Computed values

We ran DFT-r2SCAN on tetragonal Ca2Mn2SbAsH2 in P4mm (1 + 1 superlattice) (remark: not the ground state) and found that its N(E) within ~0.4 eV of EF is 0.498 states/eV per atom, its spin polarisation near the Fermi level is 3.64 % and its maximum spin magnetic moment on a single atom is 3.135 μ_B.
We ran DFT-HSE06 on monoclinic CaCoGa4 in P21/m and found that its N(E) within ~0.4 eV of EF is 0.383 states/eV per atom.
When neutral Cr on the In site (Cr_In) in hexagonal ordered Cr2In0.5Al0.5C in P-6m2 (32-atom cell) is calculated with DFT-HSE06, the N(E) within ~0.4 eV of EF is 0.218 states/eV per atom, the spin polarisation near the Fermi level is -4.18 %, the total spin magnetic moment of the cell is 33.67 μ_B and the maximum spin magnetic moment on a single atom is 3.849 μ_B.
We ran DFT-HSE06 on tetragonal Pd5PtCu2 in I4/mmm and found that its N(E) within ~0.4 eV of EF is 0.608 states/eV per atom, its highest Γ-point phonon frequency of the simulation cell is 253.6 1/cm and its E_mix (ref. Pd3Cu and Pt3Cu, both Pm-3m) is -5.380 meV atom⁻¹.
When orthorhombic HfZr2Pt2NiAl3 in Amm2 is calculated with DFT-HSE06, the N(E) within ~0.4 eV of EF is 0.259 states/eV per atom.
When the neutral La vacancy (V_La) (8-fold site) in tetragonal ordered Mg0.75Zn0.25La in P4/mmm (32-atom cell) is calculated with DFT-r2SCAN, the N(E) within ~0.4 eV of EF is 1.027 states/eV per atom.
We ran MS2 on hexagonal Sc3Sn5 in P-62m and found that its N(E) within ~0.4 eV of EF is 0.747 states/eV per atom.
When Sc6Co3As2P in C2 is calculated with DFT-r2SCAN, the N(E) within ~0.4 eV of EF is 0.675 states/eV per atom, the Voigt–Reuss–Hill shear modulus is 59.97 GPa, the E_Hill is 152.7 GPa, the E_mix (ref. Sc2CoAs and Sc2CoP, both Amm2) is 2.459 meV atom⁻¹, the ν (Hill average) is 0.273 and the aggregate compressional wave velocity VP is 6.141 km/s.
We ran WC on Ta4WRu in P4/mmm and found that its N(E) within ~0.4 eV of EF is 0.564 states/eV per atom.
When a neutral Ag-on-Au antisite in HfAuAg in P4/nmm (24-atom cell) is calculated with DFT-PBEsol, the N(E) within ~0.4 eV of EF is 0.400 states/eV per atom.
When ZrTi3Au4Al4 in C2/m is calculated with DFT-r2SCAN, the N(E) within ~0.4 eV of EF is 0.740 states/eV per atom and the highest Γ-point phonon frequency of the simulation cell is 339.6 1/cm.
We ran DFT-r2SCAN on Au9AlSn2 in P4/mmm and found that its N(E) within ~0.4 eV of EF is 0.321 states/eV per atom.
We ran BEEF-vdW on tetragonal Rh2In2Sn in P4/mbm and found that its N(E) within ~0.4 eV of EF is 0.472 states/eV per atom.
When a Zn-on-In substitution (Zn_In) in orthorhombic PdAu5In2 in Pbam (25% Zn) is calculated with DFT-r2SCAN, the N(E) within ~0.4 eV of EF is 0.326 states/eV per atom.
When rhombohedral Sc4RuRh2Sn in R-3m is calculated with HISS, the N(E) within ~0.4 eV of EF is 0.322 states/eV per atom.
When Ta6Al7 in R-3m is calculated with DFT (LDA), the N(E) within ~0.4 eV of EF is 0.597 states/eV per atom.